Crystal	Symmetry	Functional	Result
rhombohedral Ge1 Pb1 Sn2 Te4	#160	r²SCAN+rVV10	unit cell volume (hexagonal axes) 746.6 Å³; number of formula units Z 3
orthorhombic As1 Ga2 In2 Sb3	#25	PBE	unit cell volume 252.0 Å³; number of formula units Z 1
rhombohedral Al2 Fe7 La3	#166	r²SCAN	conventional cell volume (hexagonal axes) 632.2 Å³; number of formula units Z 3
hexagonal B1 Be1 Zr1	#187	PBEsol	volume of the unit cell 34.44 Å³; number of formula units Z 1
NdAl3C3	R3m	r²SCAN+rVV10	volume of the conventional unit cell (hexagonal axes, 21 atoms) 277.0 Å³
GeSb2SeTe3	R3m	rVV10	unit-cell volume (hexagonal axes, 21 atoms) 657.3 Å³
Pt2CuIn	I4/mmm	SevenNet-l3i5 (machine-learned potential)	cell volume V (8 atoms) 127.3 Å³
orthorhombic Cu1 Ru3	#25	PBEsol	volume of the conventional unit cell 51.90 Å³; number of formula units Z 1
triclinic Cu1 F8 Na4 Pd1	#2	SevenNet-0 (machine-learned potential)	cell volume V 186.7 Å³; number of formula units Z 1
monoclinic O7 P2 Sn1	#14	r²SCAN	volume of the unit cell 544.4 Å³; number of atoms in the cell 40
tetragonal Fe2 Ni1 Rh5	#139	BEEF-vdW	unit cell volume (16 atoms) 216.0 Å³
tetragonal As4 Be1 Ge2 Mg1	#82	r²SCAN	unit cell volume (Z = 2) 354.9 Å³
orthorhombic Bi2 Ca4 N1 P1	#38	r²SCAN	volume of the conventional unit cell 424.3 Å³; number of formula units Z 2
orthorhombic Ba1 Cu2 Te2	#62	PBEsol	cell volume V (Z = 4) 492.6 Å³; volume per atom 24.63 Å³
orthorhombic Rb2 Te4 Zn3	#72	HSE06	volume of the unit cell (Z = 4) 1223 Å³; volume per atom 33.96 Å³
tetragonal Bi4 Ge1 Sn1 Zn2	#82	PBEsol	cell volume (16 atoms) 522.2 Å³
tetragonal CsAuBr3 perovskite	-	MACE-MPA-0 (machine-learned potential)	unit cell volume (20 atoms) 758.4 Å³; volume per atom 37.92 Å³
tetragonal Al2 Ga1 In1 N4	#82	SevenNet-l3i5 (machine-learned potential)	conventional cell volume 193.0 Å³; number of atoms in the cell 16
trigonal Al1 F6 Li1 V1	#163	r²SCAN+U	unit cell volume (Z = 2) 194.6 Å³; volume per atom 10.81 Å³
TaNbAsP	Cm	LDA	cell volume V 383.6 Å³; number of atoms in the cell 24; volume per atom 15.98 Å³
Ba31CaTi7SiN32	P1	r²SCANh	unit-cell volume (Z = 1) 1498 Å³
K2FeF6	C2/m	r²SCAN	cell volume 252.2 Å³; number of atoms in the cell 18
tetragonal Cu1 Na1 Ni1 P2	#119	r²SCAN	unit-cell volume 141.4 Å³; number of atoms in the cell 10; volume per atom 14.14 Å³
rhombohedral Mg1 Se2 Zn1	#166	r²SCAN	unit-cell volume (hexagonal axes) 235.6 Å³; number of formula units Z 3; volume per atom 19.63 Å³